Computed values

According to r2SCAN+rVV10 with HSE06 band edges, Sr$_{2}$PdO$_{3}$(001) (Immm) covered by InP(110) (F$\bar{4}$3m) has a ΔE$_{v}$ (film relative to the substrate) of 0.693 eV and a ΔE$_{c}$ (film relative to the substrate) of 0.0447 eV.

According to r2SCAN+rVV10 with HSE06 band edges, Zr$_{3}$N$_{4}$(100) (Pnma) covered by Ca$_{2}$GeO$_{4}$(100) (Pnma) has a ΔE$_{v}$ (film relative to the substrate) of -2.33 eV and a ΔE$_{c}$ (film relative to the substrate) of 1.16 eV.

At the r2SCAN+rVV10 level, CuInSe$_{2}$(103) (I$\bar{4}$2d) covered by AgGaS$_{2}$(103) (I$\bar{4}$2d) (remark: not checked against measurements) shows a ΔE$_{v}$ (film relative to the substrate) of -0.83 eV and a ΔE$_{c}$ (film relative to the substrate) of 0.74 eV.

According to r2SCAN+rVV10 with HSE06 band edges, BN(100) (F$\bar{4}$3m) covered by Pb$_{2}$ZrTiO$_{6}$(110) (I4mm) [perovskite (100)] has a ΔE$_{v}$ (film relative to the substrate) of -1.04 eV and a ΔE$_{c}$ (film relative to the substrate) of -3.37 eV.